Calculated properties

Calculations on Rb2TiF6 (P63mc) with r2SCAN yield an average partial charge on rubidium by Bader partitioning of 0.93 e, an average partial charge on titanium by Bader partitioning of 2.52 e and an average partial charge on fluorine by Bader partitioning of -0.73 e.
Calculations on As2 In5 Sb3 (C2, #5) with PET-OMAD-S (machine-learned potential) yield a lowest ω_opt(Γ) (< 0 if imaginary) of 48.26 cm-1.